formula & symmetry & method & total spin moment [μB/formula unit] \\
\hline
cubic TlCu₄Gd & F4̄3m, No. 216 & r²SCAN & 0.00 \\